Simulation summary

crystal	symmetry	functional	remark	result
CeRu2Al10	Cmcm	r2SCAN	-	unit cell volume 847.1 Å³; number of formula units Z 4
Cd4TeSe3	R3m	r2SCAN+rVV10	-	unit cell volume (hexagonal axes, 24 atoms) 716.9 Å³
Mo3TaS6Se2	P3m1, No. 156	PBE+D3(BJ)	-	cell volume (Z = 1) 218.7 Å³; volume per atom 18.23 Å³
CsCu3Se2	P-3m1, No. 164	PBE	-	cell volume (6 atoms) 185.9 Å³
ordered Ta1.5Nb0.5C	Pm, No. 6	r2SCAN	-	conventional cell volume 83.42 Å³; number of atoms in the cell 6
Zr4PtPd3Ge4	Pm	PET-OMat-S (machine-learned potential)	-	cell volume 208.7 Å³; number of formula units Z 1
HfZr2Se2Te4	Cm, No. 8	r2SCAN+D3(BJ)	-	volume of the conventional unit cell (18 atoms) 526.3 Å³
Fe4AlSi3	R3, No. 146	r2SCAN	-	unit-cell volume (hexagonal axes) 272.4 Å³; number of atoms in the cell 24
Ni2Pd4GaSi5	Pmn21, No. 31	r2SCAN	-	volume of the conventional unit cell 335.8 Å³; number of formula units Z 2
alpha-Ti	P63/mmc, No. 194	r2SCAN	-	volume of the conventional unit cell 34.62 Å³; number of atoms in the cell 2
β-BeO	-	Tersoff (force field)	doubtful: the cell isn't fully relaxed	unit cell volume (8 atoms) 63.47 Å³
B2 CsBr	-	SCAN+rVV10	-	volume of the unit cell (Z = 1) 77.74 Å³; volume per atom 38.87 Å³
Cs2PtP2	I4/mmm, No. 139	r2SCAN	-	unit-cell volume 1792 Å³; number of atoms in the cell 40
KNaAu3In	R3m, No. 160	r2SCAN	-	cell volume (hexagonal axes) 412.2 Å³; number of atoms in the cell 18
Y8CP3Te4	R-3m, No. 166	r2SCAN+rVV10	-	unit-cell volume (hexagonal axes, 48 atoms) 1193 Å³; volume per atom 24.85 Å³
MoSi2-type Au2Al	I4/mmm, No. 139	HSE06	-	unit cell volume (Z = 2) 98.23 Å³; volume per atom 16.37 Å³
Fe2CuNi	P4/mmm, No. 123	PET-OMat-S (machine-learned potential)	-	unit cell volume (Z = 1) 46.09 Å³
ZrSnO3	R-3	r2SCAN	-	unit cell volume (hexagonal axes) 546.6 Å³; number of atoms in the cell 30; volume per atom 18.22 Å³
RbAuF6	R-3m, No. 166	PET-MAD-S 1.6 (machine-learned potential)	-	volume of the unit cell (hexagonal axes, 24 atoms) 394.8 Å³; volume per atom 16.45 Å³
MnCoNi6	R-3m	SCAN	-	unit cell volume (hexagonal axes) 261.5 Å³; number of formula units Z 3
RbKCa2As2	P4mm	PET-OMat-S (machine-learned potential)	-	volume of the conventional unit cell 209.8 Å³; number of formula units Z 1
PtCu	P4/mmm, No. 123	r2SCAN	-	volume of the conventional unit cell 26.96 Å³; number of atoms in the cell 2
Cs2RbHgF5	Amm2, No. 38	r2SCAN	-	unit cell volume (Z = 2) 415.8 Å³; volume per atom 23.10 Å³
Se	C2, No. 5	PBEsol+D3(BJ)	doubtful: it relaxed to a cell whose proportions differ from the given one's by over 8%	cell volume V (6 atoms) 134.1 Å³